We ran HSE06 on Se in place of Si at the interface of NiSi(101) on Si(111) (1.95×10¹⁴ per cm²) (remark: an idealized interface; the same calculation in r2SCAN failed its lab check) and found that its ΔE vs. main interface site (Si site, Si interior) is 2.80 eV, its E(Si site, 3rd atomic layer of Si) − E(main interface site) is 2.01 eV, its energy on the Si site in the first atomic layer of NiSi relative to the main interface site is 0.00 eV and its energy for Si-site substitution in the NiSi interior with respect to the main interfacial site is 2.41 eV.